* HgLaO6I (P312, trigonal): DFT-PBEsol formation enthalpy -1.30 eV atom⁻¹
* Np2RaF11 (Ibam, orthorhombic): r2SCAN+U DOS at E_F 0.75 per eV per atom
* NbZrO4F (P222_1, orthorhombic): DFT (r2SCAN) absolute value of eQV_zz/h at the niobium nucleus 56.5 MHz, highest pure quadrupole resonance frequency of niobium 9.37 MHz, main component V_zz of the EFG tensor at F 7.25 ×10²¹ V/m², EFG asymmetry (F) 0.15
* Pt2Co (I4/mmm, tetragonal): DFT-PBEsol current-weighted average electron MFP ⟨ℓ⟩ at room temperature 32 nm, current spin polarization (majority spin positive) 77 %
* UNa3O4 (I4/mmm, tetragonal): r2SCAN+U shortest U–O bond length 1.99 Å, shortest Na–O bond length 2.32 Å
* MoTeSe (P6_3mc, hexagonal): r2SCAN+rVV10 m* of holes parallel to the (001) plane 0.95 mₑ, effective mass of holes in the c direction 1.7 mₑ
* BaLiP (P6_3/mmc, hexagonal): hybrid DFT (HSE06) high-frequency dielectric constant ε_∞ 7.21, RI 2.69, birefringence magnitude 0.207, sub-gap reflectivity R 0.209, electronic dipole polarizability 12.3 Å³ per formula unit
* TiTe4 (P4/mcc, tetragonal): MACE-MPA-0 (machine-learned potential) bulk elastic modulus 33 GPa
* SnNi8Ge (C2/m, monoclinic): MACE-MPA-0 (machine-learned potential) average volume per atom 13.3 Å^3/atom
* CaY6Nb6O18 (R-3): DFT (r2SCAN) formation enthalpy -3.16 eV atom⁻¹
* GaCo2Sr (R-3m, rhombohedral): r2SCAN + SOC orbital moment μ_L of Co for spins parallel to the c axis 0.063 μ_B, m_L(Co) with spins along the a direction 0.066 μ_B
* double perovskite calcium orthotellurate, interstitial H: r2SCAN with HSE06 band edges emission linewidth at room temperature for hole capture by the -1 charge state 0.75 eV